Computed values

monoclinic ordered Mo0.5W0.5Ni2Si3 (Pm) by PET-OMat-S (machine-learned potential) → conventional cell volume 156.3 Å³, number of atoms in the cell 12
Au4Ga4Sn3 (Immm) by DFT (r2SCAN) → conventional cell volume (22 atoms) 445.9 Å³
braunite (Mn7SiO12) by hybrid DFT (HSE06) → conventional cell volume 1662 Å³, number of formula units Z 8
tetragonal VFePt2 (P4/mmm) by DFT (r2SCAN) → conventional cell volume (4 atoms) 55.80 Å³, volume per atom 13.95 Å³